KAuAsS$_{3}$ in C2/m, #12 by DFT-HSE06 -> computed band gap 1.84 eV